DFT results

Q: What does PBEsol give for monoclinic Ge1 Se3 Sr1 in C2/m?
A: The lowest optical-branch frequency at the BZ center (negative for an imaginary mode) is 45.18 cm⁻¹.

Q: What does HISS give for tetragonal Ag1 Ca1 Si2 Zn1 in I-4m2?
A: The lowest optical-branch frequency at the BZ center (negative for an imaginary mode) is 96.40 cm⁻¹.

Task: estimate the r2SCAN result for KLiO in F-43m.
Answer: lowest optical-branch frequency at the BZ center (negative for an imaginary mode) 150.6 cm⁻¹

Task: estimate the MACE-MPA-0 (machine-learned potential) result for rhombohedral C3 Nb2 Ta1 Ti1 in R3m.
Answer: lowest optical-branch frequency at the BZ center (negative for an imaginary mode) 83.65 cm⁻¹

Task: estimate the SevenNet-l3i5+D3(BJ) (machine-learned potential) result for monoclinic Bi2 O8 Sb1 Ta1 in P2/c.
Answer: lowest optical-branch frequency at the BZ center (negative for an imaginary mode) 45.81 cm⁻¹

Q: What does SOGGA11 give for rhombohedral O4 Sc2 Zn1 in R3m?
A: The lowest optical-branch frequency at the BZ center (negative for an imaginary mode) is 81.63 cm⁻¹.

Q: What does r2SCAN+D3(BJ) give for trigonal Ge2 S3 Se1 in P-3m1?
A: The lowest optical-branch frequency at the BZ center (negative for an imaginary mode) is 99.43 cm⁻¹.

Q: What does SevenNet-0 (machine-learned potential) give for CsCdBi in P4/nmm (+5.4% shear strain between [100] and [001])?
A: The lowest optical-branch frequency at the BZ center (negative for an imaginary mode) is 27.05 cm⁻¹.

Task: estimate the optPBE-vdW result for rhombohedral Ba2 Cu1 Ni1 in R3m.
Answer: lowest optical-branch frequency at the BZ center (negative for an imaginary mode) 50.20 cm⁻¹

Task: estimate the SevenNet-l3i5 (machine-learned potential) result for trigonal As4 Co1 Ni1 W2 in P-3m1 (with the lattice vectors of CoNiW$_{2}$P$_{4}$).
Answer: lowest optical-branch frequency at the BZ center (negative for an imaginary mode) 90.97 cm⁻¹

Task: estimate the PET-OMat-S (machine-learned potential) result for orthorhombic La2 Rh2 Sb1 in Immm.
Answer: lowest optical-branch frequency at the BZ center (negative for an imaginary mode) 66.93 cm⁻¹

Q: What does MACE-MPA-0 (machine-learned potential) give for scheelite-type CaMoO$_{4}$ in I4$_{1}$/a (-0.5% biaxial strain parallel to (110))?
A: The lowest optical-branch frequency at the BZ center (negative for an imaginary mode) is 105.6 cm⁻¹.

Task: estimate the PBEsol result for cubic C1 N3 Zr4 in Pm-3m.
Answer: lowest optical-branch frequency at the BZ center (negative for an imaginary mode) 208.8 cm⁻¹

Task: estimate the r2SCAN result for orthorhombic Ba1 O4 Y2 in Cmcm.
Answer: lowest optical-branch frequency at the BZ center (negative for an imaginary mode) 58.79 cm⁻¹

Task: estimate the r2SCAN result for trigonal Bi1 Cd1 Cl6 K1 in P312.
Answer: lowest optical-branch frequency at the BZ center (negative for an imaginary mode) 35.22 cm⁻¹, average electronic part of the relative permittivity 2.995, static refractive index n(0) averaged over directions 1.730 and birefringence Δn (n$_{e}$ − n$_{o}$) -0.146

Task: estimate the SevenNet-0 (machine-learned potential) result for cubic Au2 Hf1 Mg1 in Fm-3m (with the lattice vectors of MgHfPd$_{2}$).
Answer: lowest optical-branch frequency at the BZ center (negative for an imaginary mode) 72.86 cm⁻¹

Task: estimate the PET-MAD-S 1.6 (machine-learned potential) result for orthorhombic Mo5 Pt3 in Cmmm.
Answer: lowest optical-branch frequency at the BZ center (negative for an imaginary mode) 72.21 cm⁻¹

Task: estimate the PBEsol result for NiAs-type MgTe in P6$_{3}$/mmc (+1.5% biaxial strain parallel to (11-20)).
Answer: lowest optical-branch frequency at the BZ center (negative for an imaginary mode) 88.96 cm⁻¹, average electronic part of the relative permittivity 9.089 and static refractive index n(0) averaged over directions 3.015

Task: estimate the HSE06 result for cubic V2 W1 in Fd-3m.
Answer: lowest optical-branch frequency at the BZ center (negative for an imaginary mode) 156.6 cm⁻¹

Task: estimate the GFN1-xTB (tight binding) result for 2H-GaAs (-1.5% biaxial strain parallel to (11-20)).
Answer: lowest optical-branch frequency at the BZ center (negative for an imaginary mode) 43.03 cm⁻¹

Q: What does MACE-MPA-0 (machine-learned potential) give for tetragonal Pt$_{2}$Si (uniaxially strained by -1% along [001])?
A: The lowest optical-branch frequency at the BZ center (negative for an imaginary mode) is 148.2 cm⁻¹.

Task: estimate the PBEsol result for L10 NbIr (+1.6% (110) biaxial strain, out-of-plane dimension fixed).
Answer: lowest optical-branch frequency at the BZ center (negative for an imaginary mode) 136.0 cm⁻¹

Q: What does PET-MAD-S 1.6 (machine-learned potential) give for cubic Cu1 In1 Ir1 Zr1 in F-43m?
A: The lowest optical-branch frequency at the BZ center (negative for an imaginary mode) is 98.93 cm⁻¹.

Q: What does MACE-MPA-0 (machine-learned potential) give for tetragonal Au2 Ca1 Ga1 Mg1 in I-4m2?
A: The lowest optical-branch frequency at the BZ center (negative for an imaginary mode) is 56.73 cm⁻¹.

Q: What does LDA give for rhombohedral La1 O2 Y1 in R-3m?
A: The lowest optical-branch frequency at the BZ center (negative for an imaginary mode) is 96.41 cm⁻¹.

Q: What does r2SCAN give for rhombohedral Rb1 S2 Y1 in R-3m (with the lattice vectors of CsYS$_{2}$)?
A: The lowest optical-branch frequency at the BZ center (negative for an imaginary mode) is 61.08 cm⁻¹, the average electronic part of the relative permittivity is 4.282, the static refractive index n(0) averaged over directions is 2.069 and the birefringence Δn (n$_{e}$ − n$_{o}$) is -0.187.

Q: What does PET-MAD-S 1.6 (machine-learned potential) give for rhombohedral Ga1 Ru1 Sr2 in R3m (-0.75% biaxial strain parallel to (0001))?
A: The lowest optical-branch frequency at the BZ center (negative for an imaginary mode) is 74.06 cm⁻¹.

Q: What does r2SCAN+D3(BJ)-ATM give for SrCO3 in R3m (+2% uniaxial strain along [1-100])?
A: The lowest optical-branch frequency at the BZ center (negative for an imaginary mode) is 144.1 cm⁻¹, the average electronic part of the relative permittivity is 2.735 and the static refractive index n(0) averaged over directions is 1.654.
When unstrained SrCO3 (Pnma) is measured, the refractive index is 1.61 (at 589 nm).

Q: What does r2SCAN give for tetragonal Ag2 Ge1 Mg1 Se4 in I-4?
A: The lowest optical-branch frequency at the BZ center (negative for an imaginary mode) is 20.82 cm⁻¹, the orientation-averaged phonon thermal conductivity at room temperature is 0.589 W/(m·K), the phonon thermal conductivity κ$_{ph}$ in the plane normal to c at room temperature is 0.597 W/(m·K), the c-axis lattice thermal conductivity at room temperature is 0.571 W/(m·K) and the average κ$_{L}$ at room temperature (isotopically pure) is 0.591 W/(m·K).

Q: What does r2SCAN give for monoclinic N1 O1 Ti4 in P2/m?
A: The lowest optical-branch frequency at the BZ center (negative for an imaginary mode) is 171.9 cm⁻¹.

Q: What does SevenNet-l3i5 (machine-learned potential) give for Ti2N2O in C2/m?
A: The lowest optical-branch frequency at the BZ center (negative for an imaginary mode) is 125.9 cm⁻¹.

Task: estimate the r2SCAN result for rutile-type IrO$_{2}$ (uniaxially strained by +1% along [100]).
Answer: lowest optical-branch frequency at the BZ center (negative for an imaginary mode) 180.2 cm⁻¹